Computed values

DFT (r2SCAN) run on Mo₃Si₄ (I4/mmm) finished: r2SCAN λ⟨ω²⟩ with spin-orbit correction where applied = 175 meV², ω_log (r2SCAN, with any SOC correction) = 27.0 meV